Crystal  Space group  System  Method  Remark  Result
Ba$_2$ZnSb$_2$  Ibam, no. 72  point defect H$_\text{i}$  r2SCAN+rVV10 with HSE06 band edges  -  (1+/1-) CTL above the VBM 0.29 eV; (1+/1-) CTL below the CBM 0.51 eV
Co$_2$NiPt$_6$  Fmmm, no. 69  -  r2SCAN meta-GGA  -  d ln M/d ln V 0.38; bulk modulus 242 GPa
LiEr$_3$Hg$_2$  Cmmm, no. 65  paired Hg-on-Li and Li-on-Hg antisites, charge: 0  r2SCAN meta-GGA  -  formation energy of a close antisite pair -0.05 eV
Sr$_2$MnHfSe$_5$  Cmc2$_1$, no. 36  -  r2SCAN+rVV10  -  rms vibrational amplitude of strontium along a single axis at T = 298 K 0.121 Å; rms vibrational amplitude of manganese along a single axis at T = 298 K 0.126 Å; rms vibrational amplitude of hafnium along a single axis at T = 298 K 0.103 Å; rms vibrational amplitude of selenium along a single axis at T = 298 K 0.105 Å
HfZrSe2Te2  Pm  -  rVV10  -  density of electronic states g(E) within roughly 0.4 eV on either side of the Fermi level 0.240 states/eV per atom
double perovskite yttrium nickel manganite  -  -  r2SCAN+U  -  rms vibrational amplitude of yttrium along a single axis at T = 298 K 0.065 Å; rms vibrational amplitude of nickel along a single axis at T = 298 K 0.061 Å; rms vibrational amplitude of manganese along a single axis at T = 298 K 0.053 Å; rms vibrational amplitude of oxygen along a single axis at T = 298 K 0.072 Å
Y$_2$Rh$_3$Ge$_5$  Ibam, no. 72  -  r2SCAN meta-GGA  -  electronic DOS at the Fermi energy 0.46 per eV per atom
Ti$_4$AuAsN$_2$  P$\bar{6}$m2, no. 187  -  DFT (PBEsol)  -  density of electronic states g(E) within roughly 0.2 eV on either side of the Fermi level 0.479 states/eV per atom
AgCd2GaSe4  I-42m  F on Se's site  r2SCAN+rVV10 with HSE06 band edges  -  (1+/1-) CTL above the VBM 1.25 eV; (1+/1-) CTL below the CBM 0.20 eV
zinc-blende AlAs  F-43m  holes  HSE06+SOC  -  thermopower at 300 K for a doping level of 1e+18 cm⁻³ 491 uV/K; thermopower at 300 K for a doping level of 1e+19 cm⁻³ 297 uV/K; thermopower at 300 K for a doping level of 1e+20 cm⁻³ 133 uV/K; thermopower at 300 K for a doping level of 1e+21 cm⁻³ 49 uV/K
Ir$_2$HfIn  I4/mmm, no. 139  -  r2SCAN meta-GGA  -  shear modulus μ 106 GPa; Young's modulus of elasticity 274 GPa; Poisson's ratio 0.29; crystal density 16.7 g/cm^3; bulk modulus 220 GPa; universal anisotropic index 0.25
cubic CeO$_2$(110) on top of rhombohedral SrCN$_2$(01$\bar{1}$2)  -  -  r2SCAN+rVV10 with HSE06 band edges  -  band offset VBM(CeO$_2$) − VBM(SrCN$_2$) -1.40 eV; band offset CBM(CeO$_2$) − CBM(SrCN$_2$) -2.34 eV
SrSnV2O8  C2/c  Sn on V's site, in the growth that favours it most  r2SCAN with HSE06 band edges  -  defect formation energy at the valence band maximum (q = +2) 1.59 eV; defect formation energy at the valence band maximum (q = 0) 3.71 eV; defect formation energy at the valence band maximum (q = -1) 5.48 eV
Li$_2$CoAlO$_4$  C2/m, no. 12  -  r2SCAN+U  -  energy separation between the two highest valence bands 0.23 eV
Cs$_3$Ta$_2$Ni$_3$S$_8$  C2, no. 5  -  r2SCAN+rVV10  -  Cs 5p orbital occupancy per atom 6.0; mean energy of the filled cesium 5p states measured from the valence band edge -8.88 eV; Ni 3d orbital occupancy per atom 8.7; mean energy of the filled nickel 3d states measured from the valence band edge -2.04 eV; Ta 5d orbital occupancy per atom 3.9; S 3p orbital occupancy per atom 4.7
3R-calcium disilicide  -  -  r2SCAN+SOC  The undoped crystal's own electrons and holes change the coefficient by 10 μV/K or more up to 10²⁰ per cm³ at 300 K, up to 10²¹ at 600 K and up to 10²¹ at 900 K, and the second set's often at heavier doping and lower temperature too. Those values, of which some even have their sign reversed, hang on the overlap, and on giving electrons and holes the same relaxation time. r2SCAN can close a real gap  thermoelectric power of the undoped crystal parallel to the a axis at 300 K -62 uV/K; thermoelectric power of the undoped crystal parallel to the a axis at 600 K -94 uV/K; thermoelectric power of the undoped crystal parallel to the a axis at 900 K -110 uV/K; Seebeck coefficient along c at zero doping and T = 300 K -8 uV/K; Seebeck coefficient along c at zero doping and T = 600 K -9 uV/K; Seebeck coefficient along c at zero doping and T = 900 K -7 uV/K
Ba2SrMgS4  P2/m  -  DFT (PBEsol)  without LO-TO splitting  ω$_{max}$(Γ) 266 cm⁻¹
CaYO$_2$(O$_2$)  Cm, no. 8  -  r2SCAN and HSE06  signs depend on the cell's orientation  piezoelectric strain constant d11 1.1 pC/N; piezoelectric strain constant d12 -1.6 pC/N; piezoelectric strain constant d13 0.6 pC/N; piezoelectric strain constant d15 5.4 pC/N; piezoelectric strain constant d24 2.0 pC/N; piezoelectric strain constant d26 2.5 pC/N
Zn$_2$GeSiN$_4$  I$\bar{4}$, no. 82  -  r2SCAN meta-GGA  -  C$_{16}$ 1.4 GPa
C15b YMgNi$_4$  -  -  r2SCAN meta-GGA  -  electronic DOS at the Fermi energy 0.60 per eV per atom
Ga$_4$SnSb$_2$Te  I$\bar{4}$2m, no. 121  -  r2SCAN+rVV10  -  heat capacity per unit mass at constant volume and 298 K 0.248 J/(g K)
Cs3IBr  P21/m  -  r2SCAN+rVV10  -  electronic DOS at the Fermi energy 0.21 per eV per atom
radium yttrium fluoride RaY2F8  C2/m, No. 12  -  r2SCAN+SOC  -  spin-splitting energy ΔE (VB) 0.00 meV; linear-in-k valence-band spin-splitting parameter 0.00 eV Å; conduction-electron spin splitting 0.00 meV; conduction-band spin-splitting constant α 0.00 eV Å
CdInF$_5$  C2/c, no. 15  -  r2SCAN meta-GGA  -  mean atoms-in-molecules (AIM) basin volume for Cd 14.5 Å3; mean atoms-in-molecules (AIM) basin volume for In 11.3 Å3; mean atoms-in-molecules (AIM) basin volume for F 16.4 Å3
Rb2Li2SiO4  P-1  Rb vacancy, site 2i at 0.03 0.15 0.27, in the growth that favours it most  r2SCAN with HSE06 band edges  further charges may be stable  defect formation energy at the valence band maximum (q = 0) 1.02 eV; defect formation energy at the valence band maximum (q = -1) 2.48 eV
SrLaPt$_2$P$_2$  P$\bar{3}$m1, no. 164  +2% biaxial strain in the (0001) plane  r2SCAN meta-GGA  -  density of electronic states g(E) within roughly 0.2 eV on either side of the Fermi level 0.215 states/eV per atom; mean in-plane stress σ$_∥$ (positive = tensile) 5.098 GPa
Au$_6$AgPd  Cmmm, no. 65  on the lattice of Au6LiAg  r2SCAN meta-GGA  -  density of electronic states g(E) within roughly 0.2 eV on either side of the Fermi level 0.298 states/eV per atom
Cd$_{31}$SiSe$_{24}$S$_8$  Cm, no. 8  -  HSEsol  -  formation energy -0.7 eV/atom
Cd$_2$Sn$_2$As$_3$P  C2, no. 5  electrons in the conduction band  HSE06+SOC  -  maximum S²σ/τ at 300 K 0.77 ×10¹⁰ W/(m K² s); maximum S²σ/τ at 600 K 2.1 ×10¹⁰ W/(m K² s); maximum S²σ/τ at 900 K 4.0 ×10¹⁰ W/(m K² s)
TaMo  C2/m  -  r2SCAN meta-GGA  -  atomic volume 17 Å^3/atom
K$_3$HCl$_2$  P$\bar{3}$m1, no. 164  -  DFT (PBEsol)  -  lowest Γ-point phonon frequency excluding acoustic modes (imaginary reported as negative) 66.32 cm⁻¹; mean electronic dielectric constant ε$_∞$ 2.511; orientationally averaged refractive index in the long-wavelength limit 1.585; optical birefringence (extraordinary minus ordinary) -0.004
CsTlAsH  P3m1  -  r2SCAN+rVV10  -  mean Bader effective charge Q$_B$ of Cs 0.73 e; mean Bader effective charge Q$_B$ of Tl 0.10 e; mean Bader effective charge Q$_B$ of As -0.46 e; mean Bader effective charge Q$_B$ of H -0.37 e